DFT results

DFT-r2SCAN gives the (10-14) rhombohedral trinickel carbide surface (non-spin-polarized) a work function Φ of 4.72 eV.

r²SCAN+rVV10 predicts that the (0001) Y5Sb3 surface (P63/mcm) (top layer 2 Y, then Y3Sb3) has a work function Φ of 3.03 eV.

r²SCAN+D3(BJ) predicts that a nanosheet of SnTaHfSe6 (Cm) (1 layer thick) (remark: doubtful) has a work function Φ of 5.34 eV.

DFT-r2SCAN gives the (010) surface plane of dihafnium nitride (Hf2N) (Pnnm) (top layer half a plane of N, then Hf) a work function Φ of 3.94 eV.

DFT-r2SCAN gives the (001) In2Mg2Ca2N surface (I41/amd) (top layer Mg, then In) a work function Φ of 3.88 eV.

DFT-r2SCAN gives the (001) Ni2CaAs2 surface (I4/mmm) (top layer As, then 2 Ni) a work function Φ of 4.81 eV.

DFT-r2SCAN gives the (310) surface of Sc5SiSe4 (I4/m) a work function Φ of 3.18 eV.

DFT-r2SCAN gives the (001) surface of Ba2RhPdB2N2 (P-4m2) a work function Φ of 1.23 eV.

DFT-r2SCAN predicts that the (101) LiGe surface (I41/a) (top layer half a plane of Li, then Li, Ge and Ge) has a work function Φ of 3.80 eV.

rev-vdW-DF2 gives the (010) Al5GaLa2 surface (Amm2) (13.2 Å thick film) a work function Φ of 3.58 eV.

DFT-r2SCAN predicts that the (010) Sn2Pt2Ba surface (P21/m) (top layer Sn2Pt2Ba, then Sn2Pt2Ba) has a work function Φ of 3.69 eV.

DFT-r2SCAN gives the (001) Pd4Eu3As4 surface (Pmmm) (top layer Pd, then As) a work function Φ of 4.28 eV.

DFT-r2SCAN predicts that the (100) PtFe4W surface (F-43m) (top layer 2 Fe, then W) has a work function Φ of 4.26 eV.

DFT-r2SCAN gives the (0001) Zr8C5N3 surface (R-3m) (top layer 2 N (out of CN3), then 4 Zr) a work function Φ of 4.77 eV.

r²SCAN+rVV10 gives the (01-12) Pt2Re surface (P-3m1) a work function Φ of 5.07 eV.

r²SCAN+D3(BJ) predicts that a sheet of Hf2TaS3Te3 (Cm) (2 layers) (remark: doubtful) has a work function Φ of 4.70 eV.

DFT-r2SCAN gives the (001) Ni5EuAs3 surface (Cmcm) (top layer Ni, then Ni and As) a work function Φ of 4.21 eV.

DFT-HSE06 gives the (11-20) BaGeAs surface (P-6m2) (4.6 Å thick film) (remark: doubtful) a work function Φ of 3.03 eV.

r²SCAN+rVV10 gives the (100) BiAg3Te4 surface (C2/m) (top layer half a plane of Ag, then Te) a work function Φ of 5.00 eV.

DFT-r2SCAN predicts that the (101) CrV2Ge surface (P42/mmc) (top layer VCr, then 2 V) has a work function Φ of 3.91 eV.

DFT-r2SCAN predicts that the (100) NiZr4S8 surface (C2/m) (4.2 Å thick film) has a work function Φ of 4.97 eV.

r²SCAN+rVV10 gives a nanosheet of Ni2TaTe2 (Pnma) (2L) a work function Φ of 4.47 eV.

DFT-r2SCAN gives the (101) surface of CrB4 (Pnnm) (no spin) a work function Φ of 5.27 eV.

DFT-r2SCAN gives the (001) AlFeMn2 surface (Imm2) (top layer MnFe, then MnAl) a work function Φ of 3.84 eV.